Calculated properties

According to r²SCAN+rVV10, SrSnS3 (R-3) has a zz component of the S electric-field-gradient tensor in its principal axis system of -9.96 ×10²¹ V/m², a ηQ(S) of 0.84, a S quadrupolar coupling magnitude of 16.7 MHz and a highest nuclear quadrupole resonance frequency of sulfur of 9.29 MHz.